{"formula": "HfTiPt3Ni3", "sg": "Fmmm", "xc": "r2SCAN", "unit-cell volume [Å³]": 888.0, "number of atoms in the cell": 64}
{"formula": "BaCu2Se2", "sg": "P-3m1, #164", "xc": "PBEsol", "cell volume V (5 atoms) [Å³]": 108.8}
{"formula": "Ti2NbW3N6", "sg": "R3, #146", "xc": "PET-OMat-S (machine-learned potential)", "volume of the conventional unit cell (hexagonal axes) [Å³]": 367.0, "number of atoms in the cell": 36, "volume per atom [Å³]": 10.20}
{"formula": "CsMnInCl4", "sg": "P21/m", "xc": "r2SCAN+U+rVV10", "cell volume (Z = 2) [Å³]": 426.9}
{"formula": "MgAg2Zn9", "sg": "P6/mmm, #191", "xc": "r2SCAN", "volume of the unit cell [Å³]": 186.6, "number of formula units Z": 1}
{"formula": "CsAuS", "sg": "Cmcm, #63", "xc": "MACE-MPA-0 (machine-learned potential)", "remark": "doubtful: it relaxed to a cell whose proportions differ from the given one's by over 8%", "unit-cell volume (12 atoms) [Å³]": 432.7}
{"formula": "PtAgCu", "sg": "P3m1, #156", "xc": "SevenNet-l3i5 (machine-learned potential)", "cell volume V [Å³]": 45.75, "number of formula units Z": 1}
{"formula": "MgY5Sc4", "sg": "P4/mmm, #123", "xc": "PBEsol", "conventional cell volume [Å³]": 271.0, "number of atoms in the cell": 10}
{"formula": "fcc metallic lithium", "xc": "PBEsol", "volume of the conventional unit cell [Å³]": 80.94, "number of atoms in the cell": 4}
{"formula": "La2CrO6", "sg": "I-42m, #121", "xc": "PBE", "unit cell volume (Z = 2) [Å³]": 288.4}
{"formula": "hafnium disulphide (HfS2)", "sg": "R-3m, #166", "xc": "LDA", "conventional cell volume (hexagonal axes) [Å³]": 192.4, "number of formula units Z": 3, "volume per atom [Å³]": 21.38}
{"formula": "La2Cu2Ti3O10", "sg": "Cmce, #64", "xc": "HSE06", "unit-cell volume [Å³]": 850.7, "number of formula units Z": 4, "volume per atom [Å³]": 12.51}
{"formula": "TiTaRu2", "sg": "Fm-3m, #225", "xc": "r2SCAN", "cell volume (16 atoms) [Å³]": 241.1}
{"formula": "AgAu2", "sg": "Immm, #71", "xc": "PET-OMat-S (machine-learned potential)", "volume of the unit cell (6 atoms) [Å³]": 107.3, "volume per atom [Å³]": 17.88}
{"formula": "Hf2NiAg", "sg": "Fm-3m", "xc": "PBEsol", "volume of the unit cell [Å³]": 277.1, "number of atoms in the cell": 16, "volume per atom [Å³]": 17.32}
{"formula": "SnSi7", "sg": "P-43m", "xc": "MACE-MPA-0 (machine-learned potential)", "cell volume [Å³]": 177.8, "number of formula units Z": 1}